DFT results

Compound	Symmetry	Theory	ΔE_hull [meV per atom]	Cohesive energy [eV/atom]	Crystal density [g/cm^3]
triclinic Al11O15N	P1	r2SCAN	53	6.35	3.69